Calculated properties

Within HISS, Co2N (Pnnm) (+3.6% shear strain between [010] and [100]) (remark: doubtful: it relaxed to a cell whose proportions differ from the given one's by over 8%) is found to have a frequency of the lowest Γ-point optical mode (negative values denote imaginary frequencies) of -851.8 cm⁻¹.

Br3 P1 Sr3 (Pm3̄m) (at the lattice parameters of Ca₃PBr₃) was studied in DFT (PBEsol), where its frequency of the lowest Γ-point optical mode (negative values denote imaginary frequencies) equals -33.79 cm⁻¹ and its Δn (ne − no) equals 0.000.

Within PET-OMat-S (machine-learned potential), Mo2 Nb1 Ta3 W2 (Pmm2) is found to have a frequency of the lowest Γ-point optical mode (negative values denote imaginary frequencies) of 103.0 cm⁻¹.

Al2 C1 Hf6 (Fm3̄m) was studied in SevenNet-0 (machine-learned potential), where its frequency of the lowest Γ-point optical mode (negative values denote imaginary frequencies) equals 30.93 cm⁻¹.